According to DFT-r2SCAN, Ag6TiMn2F18 in P-3m1 (remark: another spin order may be lower) has a total magnetic moment of 5.99 μB/formula unit.
At the DFT-r2SCAN level, L21 GaFe2Ti (remark: doubtful) shows a total spin moment per formula unit of 3.60 μB.
At the r²SCAN+rVV10 level, Ta5Ga2As in I4/mcm shows a magnetic moment per formula unit of 0.00 μB.
According to DFT-r2SCAN, clinopyroxene TiNaSi2O6 (remark: the magnetic order is undecided) has a total magnetic moment of 1.0 μB/formula unit.
According to r²SCAN+rVV10, NiRbH in Cmcm, #63 has a total spin moment per formula unit of 0.10 μB.
According to DFT-HSE06, BaMgO2 in P3121 has a magnetic moment per formula unit of 0.00 μB.
At the DFT-r2SCAN level, NpFr3F7 in Cm, #8 shows a total spin moment per formula unit of 0.00 μB.
At the DFT-r2SCAN level, CdCu8Mg7P8 in P-4m2, #115 shows a net magnetic moment of 0.00 μB/formula unit.
At the DFT-PBEsol level, L12 Pt3Fe (remark: not the ground state) shows a net moment per formula unit of 4.33 μB.
At the DFT-r2SCAN level, Hf2Fe3Al in R-3m shows a magnetic moment of 4.25 μB/formula unit.
At the DFT-HSE06 level, Pt5Pd3Se8 in P2/m, #10 shows a magnetic moment per formula unit of 0.00 μB.
According to DFT-r2SCAN, Pd4LaRa3 in P2_1/m, #11 has a total magnetic moment per formula unit of 0.00 μB.
According to DFT-PBE, Sc3GeO in Pm-3m, #221 has a net moment of 0.00 μB/formula unit.
According to DFT-r2SCAN, YLi8O6 in R-3, #148 has a magnetic moment of 1.00 μB/formula unit.
At the r²SCAN+U level, pyrite-type ZnO2 shows a net magnetic moment of 0.00 μB/formula unit.
According to vdW-DF3-opt2, As2P9 in C2/c, #15 has a total magnetic moment of 0.00 μB/formula unit.